DFT results

With r²SCAN, we obtain for AlCu2Pd5 (Pbam, orthorhombic) a Pd 4d electron count per atom (filled states) of 9.4, a band center ε_4d − E_F of occupied Pd states of -2.85 eV, a Cu 3d electron count per atom (filled states) of 9.7, a band center ε_3d − E_F of occupied Cu states of -2.23 eV, an Al 3p electron count per atom (filled states) of 2.0 and a band center ε_3p − E_F of occupied Al states of -4.11 eV.
With r²SCAN, we obtain for CuPd2Mg3Y3 (P-62m, hexagonal) an Y 4d electron count per atom (filled states) of 2.2, a band center ε_4d − E_F of occupied Y states of -1.92 eV, a Pd 4d electron count per atom (filled states) of 9.4, a band center ε_4d − E_F of occupied Pd states of -3.46 eV, a Cu 3d electron count per atom (filled states) of 9.8 and a band center ε_3d − E_F of occupied Cu states of -3.21 eV.
With r²SCAN, we obtain for La8CoSn2 (C2/m) a La 5d electron count per atom (filled states) of 2.3, a band center ε_5d − E_F of occupied La states of -1.43 eV, a La 4f electron count per atom (filled states) of 0.2, a band center ε_4f − E_F of occupied La states of -1.09 eV, a Co 3d electron count per atom (filled states) of 7.8 and a band center ε_3d − E_F of occupied Co states of -1.83 eV.
Calculations on RhLa3C4 (C2/m, monoclinic) with r²SCAN yield a C 2p electron count per atom (filled states) of 3.0 and a band center ε_2p − E_F of occupied C states of -4.89 eV.
Calculations on Sc3Se4 (R-3m, rhombohedral) with r2SCAN+rVV10 yield a Sc 3d electron count per atom (filled states) of 1.8, a Se 4p electron count per atom (filled states) of 4.7 and a band center ε_4p − E_F of occupied Se states of -4.02 eV.
Calculations on SnRb4SiSe6 (P1, triclinic) with r2SCAN+rVV10 yield a Se 4p electron count per atom (filled states) of 4.8 and a DOS-weighted average of E − E_VBM over occupied Se 4p states of -1.38 eV.
Calculations on Sr2AlGe3 (Pnma) with r²SCAN yield an Al 3p electron count per atom (filled states) of 2.0, a band center ε_3p − E_F of occupied Al states of -3.95 eV, a Ge 4s electron count per atom (filled states) of 1.5, a band center ε_4s − E_F of occupied Ge states of -8.40 eV, a Ge 4p electron count per atom (filled states) of 3.4 and a band center ε_4p − E_F of occupied Ge states of -2.38 eV.
Calculations on AlFe6Hf5 (Immm, orthorhombic) with r²SCAN yield a Hf 5d electron count per atom (filled states) of 3.2, a band center ε_5d − E_F of occupied Hf states of -2.31 eV, a Fe 3d electron count per atom (filled states) of 7.0, a band center ε_3d − E_F of occupied Fe states of -1.40 eV, an Al 3p electron count per atom (filled states) of 2.4 and a band center ε_3p − E_F of occupied Al states of -3.10 eV.
Calculations on ZnMgBa (C2/m, monoclinic) with r²SCAN yield a Ba 5p electron count per atom (filled states) of 6.0, a band center ε_5p − E_F of occupied Ba states of -14.20 eV, a Zn 3d electron count per atom (filled states) of 10 and a band center ε_3d − E_F of occupied Zn states of -7.36 eV.
Calculations on InSn5 (Cmmm) with r²SCAN yield an In 5s electron count per atom (filled states) of 1.4, a band center ε_5s − E_F of occupied In states of -4.48 eV, an In 5p electron count per atom (filled states) of 1.7, a band center ε_5p − E_F of occupied In states of -4.24 eV, a Sn 5s electron count per atom (filled states) of 1.7 and a band center ε_5s − E_F of occupied Sn states of -6.52 eV.
Calculations on ZrS2 (C2/m, monoclinic) with r²SCAN yield a Zr 4d electron count per atom (filled states) of 2.5, a S 3p electron count per atom (filled states) of 4.6 and a DOS-weighted average of E − E_VBM over occupied S 3p states of -2.31 eV.
Calculations on Sc3P (Pnma, orthorhombic) with r²SCAN yield a Sc 3d electron count per atom (filled states) of 1.9, a band center ε_3d − E_F of occupied Sc states of -1.32 eV, a P 3p electron count per atom (filled states) of 4.1 and a band center ε_3p − E_F of occupied P states of -3.78 eV.
With r2SCAN+rVV10, we obtain for Cd(H2PO4)2·2H2O (P21/c, monoclinic) an O 2p electron count per atom (filled states) of 5.0 and a DOS-weighted average of E − E_VBM over occupied O 2p states of -3.09 eV.
With r²SCAN, we obtain for AuNiLa2N (P4/mmm, tetragonal) a La 5d electron count per atom (filled states) of 2.0, a band center ε_5d − E_F of occupied La states of -2.61 eV, a La 4f electron count per atom (filled states) of 0.2, a band center ε_4f − E_F of occupied La states of -2.25 eV, a Ni 3d electron count per atom (filled states) of 8.6 and a band center ε_3d − E_F of occupied Ni states of -2.11 eV.
Calculations on AuRbCsBr (R3m, rhombohedral) with r2SCAN+rVV10 yield a Br 4p electron count per atom (filled states) of 5.8 and a DOS-weighted average of E − E_VBM over occupied Br 4p states of -1.46 eV.
With r²SCAN, we obtain for Al2RhY6 (P-62m, hexagonal) an Y 4d electron count per atom (filled states) of 2.0, a band center ε_4d − E_F of occupied Y states of -1.39 eV, a Rh 4d electron count per atom (filled states) of 8.4, a band center ε_4d − E_F of occupied Rh states of -2.56 eV, an Al 3p electron count per atom (filled states) of 2.5 and a band center ε_3p − E_F of occupied Al states of -1.43 eV.